Simulation summary

Compound  Space group  Theory  Remark  Result
w-BN  P63mc  GFN1-xTB (tight binding)  -  cell volume (4 atoms) 23.63 Å³
magnesium indium aluminum telluride MgInAlTe4  I-4  r²SCAN+rVV10  -  cell volume 468.0 Å³; number of formula units Z 2
Ag2I3Br  P21/m  r²SCAN+rVV10  -  cell volume (12 atoms) 391.4 Å³
intermetallic V2WRh  P4/mmm  SevenNet-0 (machine-learned potential)  -  cell volume (Z = 1) 57.32 Å³; volume per atom 14.33 Å³
yttrium indium nitride YIn2N3  P-3m1  PET-OMAD-S (machine-learned potential)  -  cell volume 78.73 Å³; number of formula units Z 1
TiWO5  I4mm  PET-MAD-S 1.6 (machine-learned potential)  -  cell volume 241.1 Å³; number of atoms in the cell 14
LiPd3  Pm-3m  PET-OMat-S (machine-learned potential)  -  cell volume (4 atoms) 58.25 Å³; volume per atom 14.56 Å³
tetragonal Nb5Ge3  -  PBEsol  -  cell volume (Z = 4) 526.7 Å³
calcium cobalt platinum silicide CaCoPt2Si2  Cmmm  r2SCAN  -  cell volume 186.6 Å³; number of atoms in the cell 12; volume per atom 15.55 Å³
Li3CdTi4Al4Ga4  Fmm2  r2SCAN  -  cell volume 997.7 Å³; number of formula units Z 4; volume per atom 15.59 Å³
Sc3ZnGa3Ge2  P-62m  PET-OMat-S (machine-learned potential)  -  cell volume (Z = 1) 163.3 Å³; volume per atom 18.15 Å³
rock-salt TiC  Fm-3m  r2SCAN  -  cell volume (Z = 4) 81.06 Å³
intermetallic CaCd2  I4/mmm  PET-OMat-S (machine-learned potential)  doubtful: it relaxed to a cell whose proportions differ from the given one's by over 8%  cell volume (6 atoms) 160.4 Å³
C15 ZrMo2  Fd-3m  r²SCAN0  -  cell volume (Z = 8) 432.0 Å³
calcium lead telluride Ca4PbTe5  I4/mmm  PET-OMat-S (machine-learned potential)  -  cell volume (Z = 2) 667.8 Å³
TiRh2Sn  Immm  HSE12  -  cell volume 121.9 Å³; number of atoms in the cell 8
mercury cadmium telluride Hg3Cd2Te5  I-4m2  r²SCAN+rVV10  -  cell volume 693.6 Å³; number of formula units Z 2
Al3PAs2  P3m1  PBEsol  -  cell volume (Z = 1) 133.9 Å³
hafnium telluride HfTe  I41md  rev-vdW-DF2  -  cell volume 190.3 Å³; number of atoms in the cell 8; volume per atom 23.79 Å³
NiAs-type BaO  P63/mmc  HSE06  -  cell volume (4 atoms) 81.69 Å³
Li10CuAgO8  C2/m  SevenNet-l3i5+D3(BJ) (machine-learned potential)  -  cell volume (40 atoms) 390.4 Å³
rubidium sodium technetium oxide RbNa2TcO4  I-4  PET-OMat-S (machine-learned potential)  -  cell volume 281.9 Å³; number of atoms in the cell 16
gold aluminum titanium oxide AuAl15Ti8O40  Pm  HSE06  -  cell volume (Z = 1) 665.0 Å³; volume per atom 10.39 Å³
BiInO3  Pnma  SevenNet-l3i5 (machine-learned potential)  -  cell volume 283.9 Å³; number of formula units Z 4
strontium nickel tin oxide SrNi3Sn4O12  Im-3  PBE+U  -  cell volume 478.8 Å³; number of atoms in the cell 40
CsMgPtF5  Imma  r2SCAN  -  cell volume 523.8 Å³; number of atoms in the cell 32; volume per atom 16.37 Å³
intermetallic TiNb2Zn6  P6/mmm  PBEsol  -  cell volume (9 atoms) 133.8 Å³; volume per atom 14.87 Å³
manganese thallium sulfide Mn2TlS2  I4/mmm  PET-OMat-S (machine-learned potential)  doubtful: it relaxed to a cell whose proportions differ from the given one's by over 8%  cell volume (10 atoms) 190.2 Å³; volume per atom 19.02 Å³
intermetallic YScRhNi  F-43m  LDA  -  cell volume (Z = 4) 269.9 Å³; volume per atom 16.87 Å³
ordered SrS0.25Se0.75  P4/mmm  LDA  -  cell volume (8 atoms) 224.7 Å³
tungsten chloride W2Cl7  C2  r²SCAN+U+rVV10  -  cell volume (Z = 4) 953.6 Å³
Ni3Zn3Ga2  Pmmm  MACE-MPA-0 (machine-learned potential)  -  cell volume 102.8 Å³; number of atoms in the cell 8